Calculated properties

DFT (LDA) run on triclinic C3F6 in No. 2 finished: unit cell volume (18 atoms) = 200.4 Å³, volume per atom = 11.13 Å³
DFT-r2SCAN run on tetragonal AgYS2 in No. 109 finished: volume of the conventional unit cell = 351.8 Å³, number of formula units Z = 4
DFT-r2SCAN run on monoclinic MgAu2SnS4 in No. 3 finished: unit cell volume = 191.9 Å³, number of formula units Z = 1
DFT-PBEsol run on tetragonal CsBiNb2O7 in No. 123 finished: conventional cell volume = 169.1 Å³, number of formula units Z = 1
SevenNet-l3i5 (machine-learned potential) run on tetragonal ordered SrTi0.5Hf0.5O3 in No. 123 finished: volume of the unit cell = 132.4 Å³, number of atoms in the cell = 10
DFT-r2SCAN run on tetragonal zinc fluoride in No. 137 finished: cell volume V = 66.66 Å³, number of formula units Z = 2
DFT-PBEsol run on orthorhombic SrCa3Zn2N4 in No. 38 finished: conventional cell volume = 330.2 Å³, number of formula units Z = 2
rMS-RPBEl run on tetragonal WTa5Al2 in No. 115 finished: volume of the conventional unit cell = 135.3 Å³, number of formula units Z = 1
SevenNet-0 (machine-learned potential) run on orthorhombic La2YAl3O9 in No. 65 finished: unit-cell volume (Z = 2) = 324.3 Å³, volume per atom = 10.81 Å³
DFT-r2SCAN run on LiMgMnIn14As16 in C2 finished: volume of the conventional unit cell (66 atoms) = 1810 Å³
DFT-HSE06 run on hexagonal magnesium selenide in No. 194 finished: unit cell volume (Z = 2) = 98.32 Å³, volume per atom = 24.58 Å³
DFT-r2SCAN run on cubic KAgPdF6 in No. 216 finished: cell volume = 510.5 Å³, number of formula units Z = 4
DFT-HSE06 run on orthorhombic Ag2FeSnS4 in No. 42 finished: conventional cell volume = 747.4 Å³, number of formula units Z = 4
DFT-r2SCAN run on triclinic ZrFe15Pt40 in No. 1 finished: unit cell volume = 828.8 Å³, number of formula units Z = 1
MACE-MPA-0 (machine-learned potential) run on monoclinic Ag2In2TeSe3 in No. 5 finished: volume of the conventional unit cell = 489.0 Å³, number of formula units Z = 2
r²SCAN+rVV10 run on tetragonal vanadium pentoxide in No. 85 finished: volume of the unit cell (14 atoms) = 170.8 Å³, volume per atom = 12.20 Å³